SevenNet-0 (machine-learned potential) predicts that stishovite (SiO2) has a unit cell volume (Z = 2) of 48.20 Å³.

r2SCAN predicts that SrCu2Ge2 [No. 139] has a unit cell volume (Z = 2) of 184.3 Å³ and a volume per atom of 18.43 Å³.

PBEsol gives Cs2ThI2Br4 [I4/mmm] a unit cell volume (18 atoms) of 745.5 Å³.

vdW-DF-cx gives CaH2O2 [P-3m1] a unit cell volume (5 atoms) of 52.92 Å³ and a volume per atom of 10.58 Å³.

PBEsol predicts that Cd4BeS5 [No. 160] has a unit cell volume (hexagonal axes) of 679.0 Å³ and a number of formula units Z of 3.

r2SCAN predicts that Sr2MgZn3Ge4 [No. 115] has a unit cell volume of 209.1 Å³ and a number of formula units Z of 1.

r2SCAN predicts that SrRh2O4 [No. 11] has a unit cell volume of 187.2 Å³ and a number of formula units Z of 2.

HSEsol gives LaEuPo2 [No. 123] a unit cell volume of 142.8 Å³, a number of formula units Z of 1 and a volume per atom of 35.70 Å³.

PBEsol+D3(BJ) gives 2H-CdI2 a unit cell volume (Z = 1) of 99.20 Å³ and a volume per atom of 33.07 Å³.

PBE predicts that SiSn [P3m1] has a unit cell volume of 168.2 Å³, a number of formula units Z of 3 and a volume per atom of 28.04 Å³.

SG4 predicts that Sr3PBr3 [No. 221] has a unit cell volume (Z = 1) of 231.1 Å³.

r2SCAN gives AgNi3Sn3 [No. 8] a unit cell volume of 241.9 Å³ and a number of formula units Z of 2.